* VMo7Ge6Si10 (Pmma, no. 51): r2SCAN meta-GGA magnetic moment 0.00 μB/formula unit